Calculated properties

We ran r2SCAN+U on Ba2CeSbO6 (C2/m) and found that its F_vib including zero-point energy at 50 K is 51 meV/atom, its F_vib including zero-point energy at 100 K is 48 meV/atom, its F_vib including zero-point energy at 200 K is 34 meV/atom, its F_vib including zero-point energy at 298 K is 10 meV/atom, its F_vib including zero-point energy at 600 K is -100 meV/atom and its F_vib including zero-point energy at 1000 K is -303 meV/atom.

When the interface between HfSi₂ and ZnO(10-10) is calculated with DFT (r2SCAN), the γ_int is -1.83 J/m².

We ran r2SCAN+rVV10 on C₁₁H₈BrN₃O (P-1) and found that its Vzz at the O nucleus is -15.4 ×10²¹ V/m², its asymmetry parameter of the electric field gradient at O is 0.19, its O quadrupolar coupling constant CQ (absolute value) is 9.54 MHz, its position of the highest-frequency peak in the oxygen NQR spectrum is 2.84 MHz, its Vzz at the Br nucleus is 73.8 ×10²¹ V/m² and its asymmetry parameter of the electric field gradient at Br is 0.05.

We ran r2SCAN shifted to the HSE06 gap on AgBi₃O₁₀P₂ (P1) and found that its RI (long-wavelength limit) is 2.02, its high-frequency dielectric constant is 4.08, its refractive index at 589 nm is 2.07, its long-wavelength birefringence is 0.062, its Δn at 589 nm is 0.075 and its Abbe coefficient is 28.

We ran r2SCAN+U on CoMgGe₂O₆ (P-1) (calculated at 300 K) and found that its grain-interior phonon thermal conductivity parallel to a at 100 nm grain size is 8.3 W/(m K), its intragrain lattice thermal conductivity along b for a grain size of 100 nm is 5.4 W/(m K) and its c-axis lattice thermal conductivity of a single 100 nm grain is 5.3 W/(m K).

We ran DFT (r2SCAN) on ordered Mg₀.₂Zn₀.₈O (P3m1) (calculated at 600 K) and found that its force from third-order IFCs as % of that from second-order IFCs at classical thermal displacements is 30 and its 4ph percentage of the scattering rate of heat-carrying modes is 19.

We ran DFT (r2SCAN) on Ga₄Pt₂RhBa (R-3m) and found that its E_form is -0.72 eV atom⁻¹.

When the (103) surface of Cu2CdSiS4 (I-42m) (ending in Cu over S, from the bulk band edges) is calculated with hybrid DFT (HSE06), the valence band maximum below the vacuum level is 6.00 eV.

When the neutral C self-interstitial in Ru₂YGeC (Cmcm) (supercell size: 30 atoms) is calculated with DFT (r2SCAN), the N(E) within ~0.4 eV of EF is 0.457 states/eV per atom.

When Co₂Zr₂Si (C2/c) is calculated with DFT (r2SCAN), the elastic modulus c11 is 261 GPa, the elastic modulus c12 is 126 GPa, the elastic modulus c13 is 144 GPa, the elastic modulus c22 is 230 GPa, the elastic modulus c23 is 146 GPa and the elastic modulus c33 is 205 GPa.

When GaZnON (Pmc2₁) is calculated with DFT (r2SCAN), the mean Bader atomic volume of zinc is 10.7 Å^3, the mean Bader atomic volume of gallium is 9.1 Å^3, the mean Bader atomic volume of oxygen is 12.8 Å^3 and the mean Bader atomic volume of nitrogen is 13.9 Å^3.

We ran DFT (r2SCAN) on Ga₄CdAs₄S (R3m) (calculated at 600 K) and found that its force from third-order IFCs as % of that from second-order IFCs at classical thermal displacements is 24, its 4ph percentage of the scattering rate of heat-carrying modes is 23 and its percentage contribution of tunneling to thermal conductivity is 2.

We ran r2SCAN+rVV10 with HSE06 band edges on N replacing Te in InCdSbTe (R3m) (growth conditions most conducive to defect formation) and found that its defect formation energy at mid-gap is 2.42 eV.

When Ti₃Si (P6₃/mmc) is calculated with DFT (r2SCAN), the real part ε1 of the complex permittivity for 633 nm light is 1.9 and the imaginary part of the dielectric constant at a wavelength of 633 nm is 27.

When C40 CrSi2 (P6222) is calculated with r2SCAN-L, the unit-cell edge length a is 4.380 angstrom and the c-axis length is 6.329 angstrom. In experiments on CrSi2 (P6222), a = 4.42 Å (γ hP9).

When Cu₂ScLaO₄ (P-3m1) is calculated with GAM, the calculated minimum direct band gap is 2.400 eV.

When TlIO₃ (thallium(I) iodate) (R3m) is calculated with DFT (r2SCAN), the ω_max is 789 cm^-1, the highest long-wavelength LO phonon frequency ωLO is 787 cm^-1, the DOS-weighted average phonon frequency ωav is 260 cm^-1, the θD (from mean phonon frequency) is 498 K, the max. phononic bandgap width is 327 cm^-1 and the vibrational zero-point energy is 48.3 meV/atom.

We ran r2SCAN with HSE06 band edges on interstitial O in CeSiO4 (I41/amd) (in the growth that favours it most) and found that its defect formation energy at mid-gap is 2.81 eV.

When a two-dimensional crystal of AsP₅ is calculated with HSEsol (remark: doubtful), the valence band maximum below the vacuum level is 5.40 eV.

We ran N12 on HfTa₄SSe₉ (R3m) and found that its calculated Eg is 0.00 eV.

When Cd2BeSeTe2 (Imm2) is calculated with DFT (r2SCAN), the electron band mass is 0.14 m_0.

When the Pm-3m FeRh(110)/I-43d Y₂C₃(110) interface is calculated with r2SCAN+rVV10, the W_sep is 2.55 J/m², the closest atomic contact across the interface is 2.13 angstrom and the contact potential is 1.99 eV.

When Zn₆CuMn₂ (P6/mmm) is calculated with DFT (r2SCAN), the V/N is 13.9 Å3/atom.

We ran DFT (r2SCAN) on Al₅Rh₆Ti (Cmmm) and found that its ⟨ε2^inter⟩ (800–2500 nm) is 22.

We ran SevenNet-0 (machine-learned potential) on NbRbCs₂OF₅ (I4mm) ((100) in-plane biaxial strain of -1%) and found that its total energy per atom referenced to zero strain is 0.526 meV/atom and its average in-plane stress (tensile positive) is -0.403 GPa.

We ran DFT (r2SCAN) on Sr2Co2GaC (Immm) and found that its bare plasma frequency ωpl is 2.35 eV, its root-mean-square Fermi velocity is 3.30 ×10⁵ m/s, its figure of merit ρ0λ is 34.4 ×10⁻¹⁶ Ω m², its minimum plasma frequency is 0.69 eV, its ħω_p (max) is 3.12 eV and its electrical resistivity times electron mean free path (ρ·λ) for transport along the best axis is 21.8 ×10⁻¹⁶ Ω m².

We ran DFT (r2SCAN) on SrF₄ (C2/m) and found that its incompressibility is 37 GPa.

We ran DFT (r2SCAN) on SrCuVO₅H (P2₁2₁2₁) and found that its E above hull is 0.0 meV/atom, its cohesive energy is 5.20 eV atom⁻¹ and its density is 4.39 g/cm^3.

When GeCl2F2 (Fdd2) is calculated with r2SCAN+D3(BJ), the V/N is 23.2 Å3/atom.

We ran DFT (LDA) on C replacing Se in zinc-blende beryllium selenide (sublattice concentration 1/27) (remark: doubtful) and found that its net spin magnetisation per cell is 0.000 μB.

We ran DFT (r2SCAN) on ordered In₀.₂Ga₀.₈As (Imm2) and found that its calculated minimum direct band gap is 0.635 eV. Measurements on In0.2Ga0.8As (alloy, F-43m) find a band gap of 1.13 eV (film, 300 K, direct, epitaxial single crystal on (100) GaAs, n = 1e17 to 1e18 cm-3, electroreflectance).

When ordered HgGeAs₀.₅P₁.₅ (C2) is calculated with DFT (r2SCAN), the E above hull is 22 meV/atom, the cohesive energy is 2.72 eV atom⁻¹, the density is 6.42 g/cm^3 and the formation energy with SOC is -0.024 eV atom⁻¹.